First-principles data

EAM (force field) gives AuTi<sub>2</sub>Zr<sub>2</sub> (space group No. 65) (remark: doubtful: it relaxed to a cell whose proportions differ from the given one's by over 8%) a V/N of 20.1 Å³/atom.
HSE06 + spin-orbit coupling predicts that free carriers (electrons) in Li<sub>2</sub>Sn(OH)<sub>6</sub>·2H<sub>2</sub>O (space group No. 14) has a maximum PF/τ at 300 K of 3.0 ×10¹⁰ W/(m K² s), a maximum PF/τ at 600 K of 8.3 ×10¹⁰ W/(m K² s) and a maximum PF/τ at 900 K of 15 ×10¹⁰ W/(m K² s).
r2SCAN meta-GGA gives In<sub>4</sub>ZnSr (space group No. 63) a B<sub>0</sub> of 44 GPa.
HSE06 hybrid DFT gives Te on the As site in zinc diarsenide (space group No. 14) (site 4e at 0.39 0.58 0.72) a (+/0) CTL above the VBM of 0.71 eV, a (+/0) CTL below the CBM of 0.20 eV, a (0/-) CTL above the VBM of 0.88 eV and a (0/-) CTL below the CBM of 0.04 eV.
r2SCAN meta-GGA predicts that CuNi<sub>6</sub>Sb (space group No. 187) has a magnitude of the Sb quadrupole coupling constant of 23.3 MHz and a highest nuclear quadrupole resonance frequency of antimony of 6.24 MHz.
r2SCAN meta-GGA predicts that wurtzite mercury(II) telluride has a B<sub>0</sub> of 40 GPa. In experiments on HgTe (F-43m), the bulk modulus is 43.7 GPa (single crystal, 290 K, from measured single-crystal stiffnesses).
DFT (PBEsol) predicts that LaInZnTe3 (space group Cmcm) has a directionally averaged hole effective mass (harmonic mean) of 0.362 m_0.
PET-OMat-S (machine-learned potential) gives Co2LiSn (space group Fm-3m) (on the lattice of Co2FeSn) a lowest Γ-point phonon frequency excluding acoustic modes (imaginary reported as negative) of 168.3 1/cm.
r2SCAN meta-GGA gives PdAg (space group P21/m) a calculated energy band gap of 0.00 eV.
r2SCAN+U+rVV10 gives MnTlSbI<sub>6</sub> (space group No. 149) a m<sub>h</sub> (∥ ab) of 2.3 m_0 and a c-axis hole effective mass of 3.3 m_0.
HSE06 hybrid DFT predicts that NiPt<sub>2</sub>Ru<sub>3</sub> (space group No. 123) (+0.75% biaxial strain in the (100) plane) has a lowest Γ-point phonon frequency excluding acoustic modes (imaginary reported as negative) of 89.19 1/cm.
r2SCAN meta-GGA predicts that CsTiW3Si8N16 (space group P-6m2) has a V/N of 12.9 Å³/atom.
HSE06 hybrid DFT gives PrAsS (space group No. 62) an intrinsic S at 600 K of -32 μV K⁻¹ and an intrinsic S at 900 K of -38 μV K⁻¹.
r2SCAN+rVV10 gives SnHgS (space group No. 63) (remark: has imaginary modes) a minimum phonon frequency (negative if imaginary) of -98 1/cm and a highest phonon frequency ω<sub>max</sub> of 291 1/cm.
r2SCAN meta-GGA predicts that PdTeO<sub>4</sub> (space group No. 15) (remark: without LO-TO splitting) has a highest-frequency Γ mode without LO–TO splitting of 709 1/cm.
r2SCAN meta-GGA gives GaZn<sub>4</sub>Ag<sub>3</sub>La<sub>2</sub> (space group No. 115) an Ag–Zn nearest-neighbor distance of 2.57 angstrom, a Zn–Ga nearest-neighbor distance of 2.60 angstrom and a La–Zn nearest-neighbor distance of 3.34 angstrom.
r2SCAN+rVV10 predicts that Sr2SiS4 (space group Pnma) has an energy separation between the two highest valence bands of 0.00 eV.
r2SCAN meta-GGA predicts that ScLiNaSbS<sub>4</sub> (space group No. 10) has an elastic Debye temperature θ<sub>D</sub> of 388.8 K.
r2SCAN meta-GGA gives ZrTiIr2Sb2 (space group Pm) a m<sub>e</sub>* (DOS) of 0.71 m_0, an effective conduction band density of states (300 K) of 1.5e+19 per cm³, an energy distance from the lowest conduction band to the next of 0.09 eV, a hole effective mass m<sub>h</sub>* of 0.78 m_0, a hole DOS effective mass of 2.6 m_0 and an effective density of states at the valence band edge at 300 K of 1.1e+20 per cm³.
r2SCAN + spin-orbit coupling gives free carriers (electrons) in Cd<sub>2</sub>HgSe<sub>3</sub> (space group No. 9) (remark: The undoped crystal's own electrons and holes change the coefficient by 10 μV/K or more up to 10¹⁸ per cm³ at 900 K, and the second set's often at heavier doping and lower temperature too. Those values hang on the gap, and on giving electrons and holes the same relaxation time. r2SCAN usually makes a gap too narrow. HSE06 gives these bands a gap of 0.81 eV) a maximum PF/τ at 300 K of 0.82 ×10¹⁰ W/(m K² s), a maximum PF/τ at 600 K of 2.3 ×10¹⁰ W/(m K² s) and a maximum PF/τ at 900 K of 4.5 ×10¹⁰ W/(m K² s).
r2SCAN meta-GGA gives Ga<sub>2</sub>Au<sub>2</sub>MgSc (space group No. 164) a dip position in the reflection spectrum of 530 nm and a reflectance R(λ<sub>dip</sub>) of 46 %.
r2SCAN meta-GGA predicts that Be<sub>4</sub>Ni<sub>3</sub>Co (space group No. 229) has a modulus of rigidity of 140 GPa and a Young's modulus of 343 GPa.
DFT (PBEsol) predicts that BaSrAu2Si4P6 (space group Pm) (remark: doubtful) has a total (electronic + ionic) dielectric constant of 18.6.
HSE06 hybrid DFT predicts that NbSr<sub>2</sub>KO<sub>5</sub> (space group No. 71) has a calculated smallest direct band-gap energy E<sub>g</sub>,dir of 4.36 eV and a calculated electronic band gap E<sub>g</sub> with SOC included of 4.29 eV.